Compound & Space group & Functional & Result \\
\hline
RhPt4 & #166 & r2SCAN meta-GGA & cell volume V (hexagonal axes) 225.9 Å³; number of formula units Z 3 \\
Li2MnW3O12 & #13 & r2SCAN+U & cell volume V (36 atoms) 378.4 Å³; volume per atom 10.51 Å³ \\
CsCl-type TaW & - & rSCAN & cell volume V 33.60 Å³; number of atoms in the cell 2; volume per atom 16.80 Å³ \\
LuInAl2 & #123 & r2SCAN meta-GGA & cell volume V 79.16 Å³; number of formula units Z 1 \\
SrLu2Se4 & #227 & PET-OMAD-S (machine-learned potential) & cell volume V 1695 Å³; number of atoms in the cell 56 \\
Pb3SnS4 & C2/c & PET-MAD-S 1.6 (machine-learned potential) & cell volume V 847.8 Å³; number of formula units Z 4; volume per atom 26.49 Å³ \\
SrH2PbO2BrCl & #8 & r2SCAN meta-GGA & cell volume V 300.1 Å³; number of formula units Z 2; volume per atom 18.76 Å³ \\
CaBi2TiO6 & #146 & r2SCAN meta-GGA & cell volume V (hexagonal axes, 30 atoms) 423.0 Å³ \\
B3 AlSb & - & TPSS & cell volume V 239.3 Å³; number of atoms in the cell 8; volume per atom 29.91 Å³ \\
Br3F & #36 & DFT-LDA & cell volume V 377.4 Å³; number of atoms in the cell 16 \\
Be8SnGe7As4P12 & #1 & r2SCANh & cell volume V 583.0 Å³; number of formula units Z 1 \\
rock-salt PbTe & #225 & r2SCAN meta-GGA & cell volume V (Z = 4) 279.2 Å³ \\
BaCaTe2 & #166 & rMS-RPBEl & cell volume V (hexagonal axes) 471.8 Å³; number of formula units Z 3; volume per atom 39.32 Å³ \\
TiSi & #63 & HSE06 hybrid DFT & cell volume V 116.6 Å³; number of formula units Z 4 \\
CuAg3Si2Se6 & #1 & PET-OMat-S (machine-learned potential) & cell volume V 292.3 Å³; number of formula units Z 1 \\
Ta2WN3 & #187 & DFT (PBEsol) & cell volume V (Z = 1) 62.59 Å³; volume per atom 10.43 Å³ \\